{"formula": "Na2AuP", "sg": "Cmcm", "xc": "r2SCAN, fully quasi-harmonic", "mean linear thermal expansion at 300 K in the full quasi-harmonic approximation by r2SCAN [10⁻⁶/K]": 38.7}
{"formula": "NiSi2P3", "sg": "Imm2, orthorhombic", "xc": "r²SCAN", "mean linear thermal expansion at 300 K in the full quasi-harmonic approximation by r2SCAN [10⁻⁶/K]": 4.3, "share of the positive part of the expansion at 300 K that modes with a negative Grüneisen parameter cancel, by r2SCAN [%]": 19}
{"formula": "Mg3Ni20P6", "sg": "Fm-3m, cubic", "xc": "r²SCAN", "mean linear thermal expansion at 300 K in the full quasi-harmonic approximation by r2SCAN [10⁻⁶/K]": 12.0, "share of the positive part of the expansion at 300 K that modes with a negative Grüneisen parameter cancel, by r2SCAN [%]": 0.0}
{"formula": "AcTeBr", "sg": "P4/nmm", "xc": "r2SCAN+rVV10", "mean linear thermal expansion at 300 K in the full quasi-harmonic approximation by r2SCAN [10⁻⁶/K]": 15.1, "share of the positive part of the expansion at 300 K that modes with a negative Grüneisen parameter cancel, by r2SCAN [%]": 0.0, "adiabatic warming under pressure at 300 K by r2SCAN with dispersion forces [K/GPa]": 10.1}
{"formula": "Mg3Ni2AuH3", "sg": "Pmmm, orthorhombic", "xc": "r2SCAN, fully quasi-harmonic", "mean linear thermal expansion at 300 K in the full quasi-harmonic approximation by r2SCAN [10⁻⁶/K]": 22.3}
{"formula": "filled skutterudite LaOs4P12", "sg": "Im-3", "xc": "r²SCAN", "mean linear thermal expansion at 300 K in the full quasi-harmonic approximation by r2SCAN [10⁻⁶/K]": 6.5, "share of the other modes' expansion at 300 K that stiffening modes cancel, by r2SCAN [%]": 0.0}
{"formula": "Li2B4O7", "sg": "I41cd, tetragonal", "xc": "r²SCAN", "mean linear thermal expansion at 300 K in the full quasi-harmonic approximation by r2SCAN [10⁻⁶/K]": -1.5, "share of the positive part of the expansion at 300 K that modes with a negative Grüneisen parameter cancel, by r2SCAN [%]": 136, "measured": "linear thermal expansion coefficient 11 10⁻⁶/K (single crystal, along a, 293 to 308 K)"}
{"formula": "Li5NdB16O28", "sg": "P1, triclinic", "xc": "r²SCAN", "mean linear thermal expansion at 300 K in the full quasi-harmonic approximation by r2SCAN [10⁻⁶/K]": 5.1, "share of the positive part of the expansion at 300 K that modes with a negative Grüneisen parameter cancel, by r2SCAN [%]": 13}
{"formula": "K2LaClF4", "sg": "P4/mmm, tetragonal", "xc": "r2SCAN+rVV10, fully quasi-harmonic", "mean linear thermal expansion at 300 K in the full quasi-harmonic approximation by r2SCAN [10⁻⁶/K]": 30.4}
{"formula": "TaBO4", "sg": "I41/amd, tetragonal", "xc": "r2SCAN, fully quasi-harmonic", "mean linear thermal expansion at 300 K in the full quasi-harmonic approximation by r2SCAN [10⁻⁶/K]": 3.1}
{"formula": "CuMgScS3", "sg": "R3m", "xc": "r2SCAN+rVV10, fully quasi-harmonic", "mean linear thermal expansion at 300 K in the full quasi-harmonic approximation by r2SCAN [10⁻⁶/K]": 14.2}